Simulation summary

ordered Mg0.25Hg0.25Zn0.5Te (space group R3m, No. 160)
functional: PBE0
computed electronic band gap: 2.0 eV

Hg3Zn2MgSe4Te2 (space group Cm, No. 8)
functional: r2SCAN+D3(BJ)
E_form: -0.6 eV/atom

Pt3MgSr2Ge4 (space group P-4m2, No. 115)
functional: r²SCAN
computed energy gap including spin-orbit interaction: 0.00 eV

DyLa2Cs3S6 (space group C2/m, No. 12)
functional: r2SCAN+rVV10
m_e*: 0.55 mₑ

PdAgSbSe3 (space group P212121, No. 19)
functional: r2SCAN+rVV10 shifted to the HSE06 gap
computed absorption onset relative to the band gap: 0.18 eV
direct absorption onset at α = 10 μm⁻¹: 1.44 eV
α_dir(589 nm): 37 per μm
photovoltaic efficiency limit of a 0.5 μm film from direct optical transitions: 27.7 %

OsPrH5 (space group Cmcm, No. 63)
functional: r²SCAN
splitting of the top two valence bands: 0.04 eV

Ho3CuGeS7 (space group P63)
functional: r²SCAN
mass density: 5.86 g/cm³
energy above the lowest-energy combination of other phases: -6 meV/atom

zinc-blende Si0.5Ge0.5, pair made of the silicon vacancy and an arsenic-for-silicon substitution, an ordered alloy
functional: HSE06
remark: As_Si–v_Si(0) can rearrange into a lower defect
binding energy for As_Si¹⁺ + V_Si¹⁻ → (As_Si–V_Si)⁰ (energy cost of separating the pair): 0.40 eV